{"formula": "K3Y(BO3)2", "sg": "Pnnm", "xc": "r²SCAN", "energy spacing of the two uppermost valence bands [eV]": 0.00}
{"formula": "FrRb3S2", "sg": "P-4m2", "xc": "r²SCAN+rVV10", "energy spacing of the two uppermost valence bands [eV]": 0.06}
{"formula": "Cu2InGaS4", "sg": "I-42m", "xc": "r²SCAN", "energy spacing of the two uppermost valence bands [eV]": 0.00}
{"formula": "NH4Zr2(PO4)3", "sg": "R3c", "xc": "r²SCAN", "energy spacing of the two uppermost valence bands [eV]": 0.00}
{"formula": "K3Cu3Nb2Se8", "sg": "C2/c", "xc": "r²SCAN+rVV10", "energy spacing of the two uppermost valence bands [eV]": 0.00}
{"formula": "C11H11ClO3", "sg": "P2_1", "xc": "r²SCAN+rVV10", "energy spacing of the two uppermost valence bands [eV]": 0.00}
{"formula": "Y5ScN6", "sg": "C2/m", "xc": "r²SCAN", "energy spacing of the two uppermost valence bands [eV]": 0.00}
{"formula": "RbLi2Br2Cl", "sg": "Cmcm", "xc": "r²SCAN+rVV10", "energy spacing of the two uppermost valence bands [eV]": 0.00}
{"formula": "TiP4O12", "sg": "C2/c", "xc": "r²SCAN", "energy spacing of the two uppermost valence bands [eV]": 0.02}
{"formula": "C10H12N2", "sg": "Cc", "xc": "r²SCAN+rVV10", "energy spacing of the two uppermost valence bands [eV]": 0.00}
{"formula": "K2RuONI5", "sg": "Pnma", "xc": "r²SCAN+rVV10", "energy spacing of the two uppermost valence bands [eV]": 0.00}
{"formula": "Rb2SmYSe4", "sg": "P2/m", "xc": "r²SCAN+rVV10", "energy spacing of the two uppermost valence bands [eV]": 0.00}
{"formula": "ZrSe2Cl12", "sg": "Fdd2", "xc": "r²SCAN+rVV10", "energy spacing of the two uppermost valence bands [eV]": 0.00}
{"formula": "MoSI", "sg": "F-43m", "xc": "r²SCAN", "energy spacing of the two uppermost valence bands [eV]": 0.00}
{"formula": "KNa(SH)2", "sg": "C2/m", "xc": "r²SCAN+rVV10", "energy spacing of the two uppermost valence bands [eV]": 0.07}
{"formula": "Sr2PbO4", "sg": "Pbam", "xc": "r²SCAN", "energy spacing of the two uppermost valence bands [eV]": 0.00}
{"formula": "KBeP", "sg": "Pnma", "xc": "r²SCAN", "energy spacing of the two uppermost valence bands [eV]": 0.00}
{"formula": "Fr4AuCl3", "sg": "Cmmm", "xc": "r²SCAN+rVV10", "energy spacing of the two uppermost valence bands [eV]": 1.04}
{"formula": "Li5BSe4", "sg": "Pmmn", "xc": "r²SCAN", "energy spacing of the two uppermost valence bands [eV]": 0.00}
{"formula": "Ag2HF3", "sg": "P-1", "xc": "r²SCAN", "energy spacing of the two uppermost valence bands [eV]": 0.10}
{"formula": "NdSb5O12", "sg": "R-3m", "xc": "r²SCAN", "energy spacing of the two uppermost valence bands [eV]": 0.06}
{"formula": "C12H16OSi", "sg": "P2_1", "xc": "r²SCAN+rVV10", "energy spacing of the two uppermost valence bands [eV]": 0.00}
{"formula": "Cs3Rb2InBr6", "sg": "C2/m", "xc": "r²SCAN+rVV10", "energy spacing of the two uppermost valence bands [eV]": 1.29}
{"formula": "SbSe2", "sg": "Cm", "xc": "r²SCAN+rVV10", "energy spacing of the two uppermost valence bands [eV]": 0.47}
{"formula": "Rb3SrMg2F9", "sg": "P-3m1", "xc": "r²SCAN", "energy spacing of the two uppermost valence bands [eV]": 0.00}
{"formula": "K3AgO2", "sg": "Ibam", "xc": "r²SCAN", "energy spacing of the two uppermost valence bands [eV]": 0.00}
{"formula": "C4H16Cl4N2O2Pd", "sg": "P2_1/c", "xc": "r²SCAN+rVV10", "energy spacing of the two uppermost valence bands [eV]": 0.00}
{"formula": "Na5Y4Si4O16F", "sg": "I-4", "xc": "r²SCAN", "energy spacing of the two uppermost valence bands [eV]": 0.00}
{"formula": "CsNaHfSe3", "sg": "Cmcm", "xc": "r²SCAN+rVV10", "energy spacing of the two uppermost valence bands [eV]": 0.10}
{"formula": "TlAlCl4", "sg": "Pnma", "xc": "r²SCAN+rVV10", "energy spacing of the two uppermost valence bands [eV]": 0.00}
{"formula": "Sr2ZnO3", "sg": "C2/c", "xc": "r²SCAN", "energy spacing of the two uppermost valence bands [eV]": 0.00}
{"formula": "Ca3Th2HfP6", "sg": "C2/m", "xc": "r²SCAN", "energy spacing of the two uppermost valence bands [eV]": 0.00}